formula, method, remark, result
Fm-3m Rh(100) on P4/nmm WO3(001), r2SCAN+rVV10 with HSE06 band edges, this method failed a lab check: a barrier's change between two metals on one substrate, electron injection barrier -0.44 eV; hole injection barrier 2.10 eV
hexagonal chromium aluminum carbide (0001)/monoclinic PbTi₃O₇(001) interface, r2SCAN+rVV10 with HSE06 band edges, this method failed a lab check: a barrier's change between two metals on one substrate, electron injection barrier 0.59 eV; hole injection barrier 2.69 eV
interface between ZrNi and Ga₂AsSb(001), r2SCAN with HSE06 band edges, this method failed its lab check, electron injection barrier 0.00 eV; hole injection barrier 0.42 eV
rhodium(111)/monolayer gallium telluride, r2SCAN+rVV10 with HSE06 band edges, "this method failed a lab check: a barrier's change between two contacts, against spectra", electron injection barrier 0.881 eV; hole injection barrier 1.242 eV
yttrium(101̄0)/monolayer molybdenum ditelluride, r2SCAN+rVV10 with HSE06 band edges, "the sheet didn't stay whole; this method failed a lab check: a barrier's change between two contacts, against spectra", electron injection barrier 0.752 eV; hole injection barrier 0.624 eV
"interface between tungsten disilicide and silicon(001), with interfacial N", r2SCAN with HSE06 band edges, this method failed its lab check, electron injection barrier 0.67 eV; hole injection barrier 0.45 eV
gallium nitride with an a-Ga₀.₇Sc₀.₃O₁.₅ overlayer, r2SCAN with hybrid band edges, a learned potential made the glass; this method failed a lab check: barrier for electrons, electron barrier height 0.824 eV